Calculated properties

With MVS, we obtain for the neutral Te$_{\mathrm{Ta}}$ defect (6-fold site) in TaWS$_3$Te in P1, #1 (24-atom supercell) a density of electronic states g(E) within roughly 0.4 eV on either side of the Fermi level of 0.341 states/eV per atom.
With DFT (r2SCAN), we obtain for MgTiWO6 in P-31c a B/G ratio of 1.86, a longitudinal acoustic velocity of 6.40 km s⁻¹, a speed of sound (transverse waves) of 3.58 km s⁻¹, an average sound speed v$_{avg}$ of 3.99 km s⁻¹, a Debye temperature of 534 K and an amorphous limit of the lattice thermal conductivity of 1.5 W/(m K).
Calculations on P substituting for C in Cr4GeC2As in P-6m2 (1 in 8) with DFT (PBEsol) (remark: doubtful) yield a cell length a of 3.010 Å, a unit-cell parameter c of 11.48 Å, an average nearest-neighbor distance at the 6-coordinate dopant site of 2.207 Å and an atomic volume change ΔΩ/Ω$_0$ of 3.583 %.
With DFT (r2SCAN), we obtain for Y$_5$Sn$_3$Ge in P6$_3$/mcm, #193 a volume of 27 Å³/atom.
With DFT (r2SCAN), we obtain for Ca$_7$Cu$_{17}$O$_{24}$ in Pm, #6 a modulus of rigidity of 33.9 GPa, an E of 87.8 GPa, a Poisson's ratio ν of 0.30, a density ρ of 5.07 g/cm3, a hydrostatic bulk modulus of 61.7 GPa and a universal anisotropic index of 3.2.
With RPBE, we obtain for a (111)-oriented NiSi$_2$ surface in Fm$\bar{3}$m, #225 (remark: on (111), next to Si) an E$_a$(H$_2$(g) dissociative adsorption, RPBE) of 1.24 eV, a H$_2$ dissociation TS energy (RPBE) of 1.24 eV and a RPBE energy of H$_2$ fragments coadsorbed on neighboring sites of -0.21 eV.
Calculations on CsCrGeTe$_3$ in P2$_1$/m, #11 with r²SCAN+rVV10 yield a spin splitting between the valence band edges of 0.10 eV and an opposite-spin conduction band edge above the CBM of 0.32 eV.
Calculations on La$_8$Au$_2$Zn in C2/m, #12 with DFT (r2SCAN) yield a modulus of rigidity of 16.3 GPa, an E of 42.2 GPa, a Poisson's ratio ν of 0.29, a density ρ of 7.60 g/cm3, a hydrostatic bulk modulus of 33.4 GPa and a universal anisotropic index of 0.62.
With r²SCAN + spin-orbit coupling, we obtain for conduction-band electrons in BeCN$_2$ in I$\bar{4}$m2, #119 a highest power factor normalised by the relaxation time at room temperature of 12 ×10¹⁰ W/(m K² s), a highest power factor normalised by the relaxation time at 600 K of 45 ×10¹⁰ W/(m K² s) and a highest power factor normalised by the relaxation time at 900 K of 91 ×10¹⁰ W/(m K² s).
With DFT (r2SCAN), we obtain for Pt$_2$HfO$_6$ in P$\bar{3}$1m, #162 an average electron effective mass of 1.00 m₀.
With r²SCAN+U, we obtain for Sr5Fe5O14 in Pmmm an elastic constant C$_{11}$ of 261 GPa, an elastic constant C$_{12}$ of 106 GPa, an elastic constant C$_{13}$ of 93.3 GPa, an elastic constant C$_{22}$ of 266 GPa, an elastic constant C$_{23}$ of 97.6 GPa and an elastic constant C$_{33}$ of 245 GPa.
With hybrid DFT (HSE06), we obtain for the S$_{\mathrm{N}}$–V$_{\mathrm{Al}}$ pair in wurtzite AlN in P6$_3$mc, #186 (remark: S_N–v_Al can rearrange into a lower defect; v_Al can rearrange into a lower defect) an E$_{bind}$ (positive if bound) for (S$_{\mathrm{N}}$-V$_{\mathrm{Al}}$)$^{+}$ from S$_{\mathrm{N}}^{+}$ + V$_{\mathrm{Al}}^{0}$ of 2.15 eV, an E$_{bind}$ (positive if bound) for (S$_{\mathrm{N}}$-V$_{\mathrm{Al}}$)$^{0}$ from S$_{\mathrm{N}}^{+}$ + V$_{\mathrm{Al}}^{-}$ of 2.60 eV, an E$_{bind}$ (positive if bound) for (S$_{\mathrm{N}}$-V$_{\mathrm{Al}}$)$^{-}$ from S$_{\mathrm{N}}^{+}$ + V$_{\mathrm{Al}}^{2-}$ of 2.98 eV and an E$_{bind}$ (positive if bound) for (S$_{\mathrm{N}}$-V$_{\mathrm{Al}}$)$^{2-}$ from S$_{\mathrm{N}}^{+}$ + V$_{\mathrm{Al}}^{3-}$ of 3.34 eV.
With DFT (r2SCAN), we obtain for AuGa2 on diamond(111) an interface energy E$_{int}$ of 3.29 J/m².
Calculations on ZrB$_8$ in C2/m, #12 with DFT (r2SCAN) yield a density ρ of 3.97 g/cm3, an energy relative to competing phases of 106 meV atom⁻¹, a cohesion energy of 6.38 eV/atom and a DOS at the Fermi level of 0.12 per eV per atom.
With DFT (r2SCAN), we obtain for Mn$_2$NiSi in F$\bar{4}$3m, #216 a net spin moment of 0.2 μ_B/atom.
With DFT (r2SCAN), we obtain for Na$_2$CoN in P$\bar{3}$m1, #164 a volume of 16 Å³/atom.
Calculations on BaPd$_3$P$_2$ in C2/m, #12 with DFT (r2SCAN) yield an average QTAIM atomic volume of Ba of 24.2 Å^3, an average QTAIM atomic volume of Pd of 17.1 Å^3 and an average QTAIM atomic volume of P of 17.6 Å^3.
With r²SCAN+rVV10, we obtain for PuCsBr6 in R-3m a hull distance of 82 meV atom⁻¹, a cohesion energy of 3.16 eV/atom, a density ρ of 4.87 g/cm3 and a heat of formation with spin-orbit effects included of -1.525 eV/atom.
With r²SCAN+U, we obtain for Ca16AlV15O48 in P-1 a modulus of rigidity of 104 GPa and an E of 264 GPa.
With DFT (r2SCAN), we obtain for La$_2$IrGa in P2$_1$/m, #11 a reflectance dip wavelength of 490 nm and a reflectance at the dip of 42 %.
With r²SCAN+U, we obtain for a (110)-oriented MnTi$_2$O$_4$ surface in I4$_1$/a, #88 (Mn termination above O, from the bulk band edges) an E$_{vac}$ − E$_{VBM}$ of 4.1 eV.
Calculations on Pb$_2$FeTaO$_6$ in Pmm2, #25 (uniaxial strain ε = +1% along [001]) with DFT (r2SCAN) (remark: not the ground state) yield a net spin moment of 0.5 μ_B/atom.
With DFT (PBEsol), we obtain for Mg$_3$Y$_2$Lu in P4/mmm, #123 a formation enthalpy of -0.1 eV/atom.
With DFT (r2SCAN), we obtain for Ca$_3$Cd$_2$In in Cmmm, #65 a formation enthalpy of -0.5 eV/atom.
With r²SCAN+rVV10 and r²SCAN, we obtain for Ag2SnSe2S in Cmc21 an isotropic average of the electronic dielectric tensor of 9.41.
Calculations on Cs$_2$RbPaSe$_4$ in P2/m, #10 with r²SCAN+rVV10 yield a hull distance of 0.0 meV atom⁻¹, a cohesion energy of 4.07 eV/atom, a density ρ of 5.05 g/cm3 and a heat of formation with spin-orbit effects included of -1.571 eV/atom.
With DFT (r2SCAN), we obtain for RbNdTa$_2$O$_7$ in P4/mmm, #123 a B$_0$ of 87 GPa.
With HSE06 + spin-orbit coupling, we obtain for TlPt$_2$S$_3$ in P$\bar{3}$m1, #164 an intrinsic S at 900 K of -228 μV/K.
With HSE06 + spin-orbit coupling, we obtain for holes in LaAgTeS in R$\bar{3}$m, #166 a highest power factor normalised by the relaxation time at room temperature of 4.1 ×10¹⁰ W/(m K² s), a highest power factor normalised by the relaxation time at 600 K of 9.5 ×10¹⁰ W/(m K² s) and a highest power factor normalised by the relaxation time at 900 K of 20 ×10¹⁰ W/(m K² s).
Calculations on Ag2CuRu in P4mm with DFT (r2SCAN) yield a density of electronic states g(E) within roughly 0.2 eV on either side of the Fermi level of 0.944 states/eV per atom, a Fermi-surface average of v$_F$ of 3.457 10⁵ m/s, a Hill-averaged shear modulus G$_H$ of 42.91 GPa, a Young's modulus (Voigt–Reuss–Hill average) of 117.7 GPa, a Drude plasma energy ħω_p averaged over directions of 5.719 eV and a basal-plane Drude plasma energy ħω_p of 6.298 eV.
Calculations on Eu$_2$Rh$_5$B$_4$ in Fmmm, #69 with DFT (r2SCAN) yield a (ρλ)_max (worst transport axis) of 29.0 ×10⁻¹⁶ Ω m² and a transport spin polarization P$_t$ of -10 %.
Calculations on YNiIn$_4$ in Cmcm, #63 with DFT (r2SCAN) yield a width of the energy range where the principal components of Re ε differ in sign of 0.00 eV and a ⟨ε$_2$^inter⟩ (800–2500 nm) of 44.